formula	space group	case	method	remark	result
cubic lithium zinc antimonide (LiZnSb)	F-43m	-	r2SCAN+rVV10	-	formation energy per atom -0.44 eV per atom
Mg2RuH6	R-3	-	r2SCAN	-	calculated density 3.56 g/cm³; energy above the convex hull of competing phases -95 meV atom⁻¹; cohesive energy of the solid 3.04 eV per atom
rhombohedral strontium lanthanum ruthenium oxide (Sr2LaRuO6)	R-3	-	LDA	doubtful: the gap is so narrow that the bands may be crossed or inverted	theoretical band gap 0.02 eV
monoclinic lithium beryllium nitride (LiBeN)	P21/c	-	r2SCAN+rVV10	-	calculated density 2.11 g/cm³; energy above the convex hull of competing phases 43 meV atom⁻¹; cohesive energy of the solid 4.41 eV per atom
monoclinic cadmium iron fluoride (CdFeF4)	C2/c	double counting: following, kelvin: 600	PBEsol+DMFT at 600 K, paramagnetic	-	DMFT spectral gap in the paramagnetic state 3.4 eV; max. long-lived local moment mz (DMFT, PM phase) 3.9 μ_B; largest instantaneous local magnetic moment along one axis from DMFT 3.94 μ_B
tetragonal silver gold nitride (AgAu2N)	P4/mmm	biaxial ε∥ = +1%, (001) plane	PET-OMat-S (machine-learned potential)	without LO-TO splitting	highest phonon wavenumber at q = 0 (without LO–TO splitting) 439 cm⁻¹
monoclinic gadolinium rhenium carbide (Gd6ReC3)	C2/m	-	r2SCAN	-	formation energy per atom -0.02 eV per atom
cubic intermetallic CuWMoAl	F-43m	-	EAM (force field)	-	lowest Γ-point phonon frequency excluding acoustic modes (imaginary reported as negative) 158.7 cm⁻¹